First-principles data

With r²SCAN+rVV10, we obtain for silver fluoborate (Pnma) a conventional cell volume (Z = 4) of 273.6 Å³ and a volume per atom of 11.40 Å³.

Calculations on Ba2CaLaSb3 (Cc) with r²SCAN+rVV10 yield a unit-cell volume of 1012 Å³, a number of formula units Z of 4 and a volume per atom of 36.13 Å³.

With HSE06, we obtain for KRbC2 (P-1) a unit cell volume of 446.4 Å³ and a number of formula units Z of 4.

With PBEsol, we obtain for Pd2Co3Ge3 (P3m1) a conventional cell volume (8 atoms) of 105.7 Å³.

With PET-OMat-S+D3(BJ) (machine-learned potential), we obtain for HgZn2SSe2 (Imm2) a volume of the unit cell of 283.7 Å³ and a number of formula units Z of 2.

Calculations on NbTaCuTe4 (Pm) with r2SCAN yield a conventional cell volume (7 atoms) of 173.9 Å³.

With PBEsol, we obtain for La2InGe2 (P4/mbm) a unit cell volume of 253.7 Å³ and a number of atoms in the cell of 10.

With r2SCAN, we obtain for Mn3Rb2O4 (C2/c) a conventional cell volume (Z = 4) of 568.8 Å³.

Calculations on PbNa3K3Cl8 (R-3m) with r²SCAN+rVV10 yield a volume of the conventional unit cell (hexagonal axes, Z = 3) of 1245 Å³ and a volume per atom of 27.67 Å³.

Calculations on Mg2CdHgSe4 (I-4) with PBEsol yield a cell volume V of 436.1 Å³ and a number of formula units Z of 2.

Calculations on Zn2MgTe3 (P3m1) with LDA yield a cell volume of 170.5 Å³ and a number of formula units Z of 1.

With MACE-MPA-0 (machine-learned potential), we obtain for bismuth indate (Pnma) a cell volume V of 283.8 Å³, a number of formula units Z of 4 and a volume per atom of 14.19 Å³.

Calculations on TaKN2 (I-42d) with r2SCAN yield a volume of the conventional unit cell of 293.6 Å³ and a number of formula units Z of 4.

With HSE06, we obtain for RuTiZrPb3O9 (Amm2) a cell volume (30 atoms) of 391.8 Å³.

With r²SCAN+rVV10, we obtain for Li2B2S5 (Cmcm) a volume of the conventional unit cell (Z = 4) of 691.2 Å³.

Calculations on NbTa3O10 (Pm) with MACE-MPA-0 (machine-learned potential) yield a unit cell volume (14 atoms) of 244.5 Å³.